DFT results

AgSnF₆ in P1̄ by r²SCAN → unit cell volume (Z = 1) 116.2 Å³, volume per atom 14.53 Å³
CuAl2-type Ta₂Ni by GGA-PBEsol → unit cell volume (12 atoms) 182.5 Å³
CaTiAs₂O₈ in P3̄ by r²SCAN → unit cell volume 161.4 Å³, number of formula units Z 1
Ba₃La in Pm3̄m by MACE-MPA-0 (machine-learned potential) → unit cell volume (4 atoms) 216.4 Å³, volume per atom 54.11 Å³
Ti6MoCu in I4/mmm by EAM (force field) (remark: doubtful: it relaxed to a cell whose proportions differ from the given one's by over 8%) → conventional cell volume 268.7 Å³, number of formula units Z 2
cubic HfV₂O₇ in Pa3̄ by GGA-PBEsol → conventional cell volume (40 atoms) 699.9 Å³, volume per atom 17.50 Å³
CaNi₂Zn₃ in P6/mmm by GGA-PBE → cell volume V 286.6 Å³, number of formula units Z 3, volume per atom 15.92 Å³
Pr2Ti2O5S2 in I4/mmm by r²SCAN → unit cell volume (22 atoms) 346.6 Å³
Si₇C in P4̄3m by GGA-PBE → unit cell volume (8 atoms) 140.7 Å³
RaNi₂Ge in P6₃/mmc by r²SCAN → cell volume (8 atoms) 171.3 Å³
La₂GaAl₂Sn in Imm2 by PET-MAD-S 1.6 (machine-learned potential) → volume of the unit cell (12 atoms) 307.3 Å³
AgAl₂Si₂As₅ in P2₁ by r²SCAN → unit cell volume (20 atoms) 448.6 Å³
rhodochrosite (MnCO3) in R-3c by r2SCAN+U → volume of the conventional unit cell (hexagonal axes, Z = 6) 309.3 Å³
In₂GaAlO₆ in R3 by MACE-MPA-0 (machine-learned potential) → unit cell volume (hexagonal axes) 334.8 Å³, number of formula units Z 3
SrNd₂B₁₅H₂ in P4/mmm by r²SCAN → conventional cell volume 821.6 Å³, number of formula units Z 4, volume per atom 10.27 Å³
BiCuSeO in P4/nmm by PET-OMat-S (machine-learned potential) → cell volume (Z = 2) 141.9 Å³
Ga5N2P2As in Imm2 by r²SCAN → volume of the unit cell 332.4 Å³, number of formula units Z 2
CaRhFeAsP in Imm2 by GGA-PBEsol (remark: doubtful: it relaxed to a cell whose proportions differ from the given one's by over 8%) → conventional cell volume 158.2 Å³, number of atoms in the cell 10
Ag2V3S6Te in P-62m by LDA → unit cell volume 198.3 Å³, number of atoms in the cell 12
LaAgInGa in F4̄3m by GGA-PBEsol → cell volume V 357.5 Å³, number of atoms in the cell 16, volume per atom 22.34 Å³
MgCd₅Cl₁₂ in C2/m by r2SCAN+rVV10 → volume of the conventional unit cell 873.0 Å³, number of atoms in the cell 36
ScAsTe in P4/nmm by r2SCAN+D4 → unit cell volume 132.2 Å³, number of atoms in the cell 6
W₂Mo₂SiGe₇ in I4mm by PET-OMat-S (machine-learned potential) → unit-cell volume 364.3 Å³, number of formula units Z 2
SrCeN₂ in R3̄m by HSE → unit-cell volume (hexagonal axes, Z = 3) 201.9 Å³